Calculated properties

[r²SCAN] Pb4HgS5 (R-3m): mean atomic volume = 25.4 A^3/atom
[r²SCAN] MgAl2O4 (Cmcm), Mo substituting for Al, 1 in 12: calculated HOMO-LUMO gap = 2.031 eV